Simulation summary

r2SCAN predicts that orthorhombic N2 V1 W1 (Pbcm, orthorhombic) has a volume per atom of 9.8 Å³ per atom. r2SCAN predicts that TaRhPt2 (P4/mmm) has a volume per atom of 15.3 Å³ per atom.